DFT-PBE run on monoclinic Zn3Mg3N4 (P2/m) finished: volume of the conventional unit cell = 124.2 Å³, number of formula units Z = 1
vdW-DF run on hexagonal B2NP (P-6m2) finished: volume of the conventional unit cell = 53.99 Å³, number of atoms in the cell = 4